DFT results

1. Tl₂PoBr₆ in Fm3̄m: r2SCAN+rVV10 cell volume V 1203 Å³, number of formula units Z 4
2. Au2GeO3 in Cc: optB88-vdW cell volume V 376.3 Å³, number of formula units Z 4, volume per atom 15.68 Å³